Simulation summary

When Cr₃Fe (space group Cmcm) is calculated with PET-OMat-S (machine-learned potential), the volume of the unit cell is 183.0 Å³, the number of formula units Z is 4 and the volume per atom is 11.44 Å³.
When SrNi2Sb2 (space group P4/nmm) is calculated with r2SCAN meta-GGA, the volume of the unit cell (10 atoms) is 206.5 Å³.
We ran MS0 on AgPN₂ (space group I4̄2d) and found that its volume of the unit cell (Z = 4) is 175.8 Å³.
We ran DFT (PBEsol) on SrGaBS₄ (space group P4/nbm) and found that its volume of the unit cell (Z = 2) is 308.1 Å³.
When BaZn (space group Pm3̄m) is calculated with MS2, the volume of the unit cell is 66.41 Å³, the number of formula units Z is 1 and the volume per atom is 33.21 Å³.
When RbNa₂FeO₃ (space group Pnma) is calculated with r2SCAN+U, the volume of the unit cell (28 atoms) is 425.9 Å³.
We ran r2SCAN meta-GGA on Ni₆In₂C (space group Fm3̄m) and found that its volume of the unit cell is 425.2 Å³ and its number of atoms in the cell is 36.
When Ba₃RuO₅ (space group P4/mmm) is calculated with r2SCAN meta-GGA, the volume of the unit cell is 149.8 Å³ and the number of formula units Z is 1.
We ran r2SCAN meta-GGA on Ca2EuSbN (space group P4/mmm) and found that its volume of the unit cell is 118.6 Å³, its number of formula units Z is 1 and its volume per atom is 23.72 Å³.
We ran Tersoff (force field) on SiGe (space group Cm) and found that its volume of the unit cell is 561.7 Å³ and its number of formula units Z is 12.
We ran DFT (PBEsol) on Ga₂AlBP₄ (space group I4̄2m) and found that its volume of the unit cell is 283.0 Å³ and its number of formula units Z is 2.
We ran r2SCAN+rVV10 on K₂PbSnI₆ (space group P4/mmm) and found that its volume of the unit cell (10 atoms) is 480.4 Å³.
We ran r2SCAN meta-GGA on VReCo2B2 (space group Pmn21) and found that its volume of the unit cell is 114.1 Å³, its number of formula units Z is 2 and its volume per atom is 9.510 Å³.
When InP (space group P4₂/mnm) is calculated with r2SCAN+rVV10, the volume of the unit cell is 214.7 Å³ and the number of atoms in the cell is 8.
We ran DFT (PBEsol) on In₂GaSb₃ (space group C2/m) and found that its volume of the unit cell is 617.0 Å³, its number of formula units Z is 4 and its volume per atom is 25.71 Å³.
We ran PET-OMat-S (machine-learned potential) on Ag₂NiSn (space group Fm3̄m) and found that its volume of the unit cell is 277.3 Å³ and its number of formula units Z is 4.
We ran vdW-DF3-opt1 on Al (space group I4/mmm) and found that its volume of the unit cell (2 atoms) is 34.37 Å³.
When Sc4In3YN8 (space group Pm) is calculated with DFT (PBEsol), the volume of the unit cell is 193.8 Å³, the number of atoms in the cell is 16 and the volume per atom is 12.11 Å³.
When USi2 (space group I41/amd) is calculated with OFR2, the volume of the unit cell (12 atoms) is 217.7 Å³.
When AgTi₃S₆ (space group P3̄1c) is calculated with r2SCAN meta-GGA, the volume of the unit cell (20 atoms) is 391.8 Å³.
We ran r2SCAN meta-GGA on CaPbSe₂ (space group P4/mmm) and found that its volume of the unit cell (4 atoms) is 111.9 Å³ and its volume per atom is 27.96 Å³.
When GaAsO₄ (space group I4₁/amd) is calculated with MACE-MPA-0 (machine-learned potential), the volume of the unit cell (Z = 4) is 262.0 Å³.
When Pb3MgS4 (space group Amm2) is calculated with r2SCAN meta-GGA, the volume of the unit cell (Z = 2) is 405.7 Å³.
When Ni₂AgS₄ (space group Fd3̄m) is calculated with SevenNet-0 (machine-learned potential), the volume of the unit cell is 959.6 Å³ and the number of atoms in the cell is 56.
We ran DFT (PBE) on ZrWGeSi₃ (space group Amm2) and found that its volume of the unit cell is 186.1 Å³, its number of formula units Z is 2 and its volume per atom is 15.50 Å³.
When Mg₅Cd₆ (space group Cmmm) is calculated with r2SCAN meta-GGA, the volume of the unit cell (Z = 2) is 474.5 Å³.
We ran DFT-LDA on HfMo₃Se₂Te₆ (space group P3m1) and found that its volume of the unit cell (Z = 1) is 284.7 Å³.
We ran r2SCAN+rVV10 on GdSc₂₂NbTe₁₂Se₂₄ (space group Pm) and found that its volume of the unit cell is 1601 Å³ and its number of atoms in the cell is 60.
We ran DFT (PBE) on Mg₂GeSiN₄ (space group Pc) and found that its volume of the unit cell (16 atoms) is 182.9 Å³.
When Ag₅Cu₂ (space group I4/mmm) is calculated with EAM (force field), the volume of the unit cell (14 atoms) is 221.4 Å³.
We ran r2SCAN meta-GGA on La₄CoSnSb (space group Cmcm) and found that its volume of the unit cell is 882.6 Å³ and its number of formula units Z is 4.
When TaVAsP (space group Imm2) is calculated with PET-OMat-S (machine-learned potential), the volume of the unit cell is 125.3 Å³, the number of formula units Z is 2 and the volume per atom is 15.67 Å³.